Calculated properties

r²SCAN gives Na3NbO4 (C2/m) an effective mass of conduction electrons along a direction inclined 10° to the reciprocal lattice vector a* of 1.9 m0, a m_e*[010] of 3.7 m0 and a conduction-band effective mass at 10° from the c axis of 13 m0.

r²SCAN predicts that K3Sc2US6 (C2/m) has a m_e*[010] of 0.58 m0, a conduction-band effective mass at 6° from the a axis of 0.65 m0 and an electron effective mass at 6° from c* of 1.1 m0.

r²SCAN gives Hf2ON2 (P1) an electron effective mass m_e* at 20° to [101] of 0.59 m0, an electron effective mass m_e* at 16° to [11−1] of 0.67 m0 and a m_e* along [011] of 0.69 m0.

r²SCAN gives AgBi(SeO4)2 (I-4) a m_n* parallel to the (001) plane of 0.82 m0 and a m_e* along c of 0.47 m0.

r2SCAN+rVV10 predicts that hungchaoite (MgB4O5(OH)4·7H2O) has an electron effective mass m_e* at 19° to [1−11] of 0.56 m0, an electron effective mass m_e* at 12° to [111] of 0.58 m0 and a conduction-band effective mass at 27° from the a axis of 0.61 m0.

r2SCAN+rVV10 predicts that C18H15N5O (P-1) has a m_e* at 16° from the (010) plane normal of 4.8 m0, an electron effective mass m_e* at 14° to [10−1] of 10 m0 and an electron effective mass m_e* at 21° to [101] of 15 m0.

r2SCAN+rVV10 gives KMnPuS3 (Cmcm) a m_e* along c of 5.5 m0 and an electron effective mass along the a axis of 8.1 m0.

r²SCAN predicts that RbPt(SO4)2 (P-1) has an electron effective mass along the a axis of 2.9 m0.

r2SCAN+U predicts that K3Mn(CO3)(PO4) (P21/m) has a m_e*[010] of 0.51 m0, a conduction-band effective mass at 17° from the a axis of 0.58 m0 and an electron effective mass at 17° from c* of 0.62 m0.

r²SCAN predicts that Na3In(PO4)2 (P21/c) has a m_e*[010] of 0.47 m0, a conduction-band effective mass at 12° from the a axis of 0.51 m0 and an electron effective mass at 12° from c* of 0.63 m0.

r2SCAN+rVV10 gives Cs2ZrBr5Cl (I4mm) a m_n* parallel to the (001) plane of 1.3 m0 and a m_e* along c of 11 m0.

r2SCAN+U predicts that CaLaCoNbO6 (Pc) has a m_e*[010] of 3.9 m0, an electron effective mass at 19° from c* of 26 m0 and a conduction-band effective mass at 19° from the a axis of 30 m0.

r2SCAN+rVV10 predicts that FeAs2O (Pmc21) has an electron effective mass along the a axis of 0.32 m0, a m_e*[010] of 0.57 m0 and a m_e* along c of 0.86 m0.

r²SCAN predicts that Zn4TeSe2S (I-42m) has a m_n* parallel to the (001) plane of 0.15 m0 and a m_e* along c of 0.14 m0.

r2SCAN+rVV10 gives K2CdPuS4 (P2/m) a m_e*[010] of 2.8 m0, a conduction-band effective mass at 8° from the a axis of 3.6 m0 and an electron effective mass at 8° from c* of 17 m0.

r2SCAN+rVV10 gives C6H15CdN9O3 (Cc) a conduction-band effective mass at 5° from the c axis of 11 m0, a m_e*[010] of 11 m0 and an effective mass of conduction electrons along a direction inclined 5° to the reciprocal lattice vector a* of 14 m0.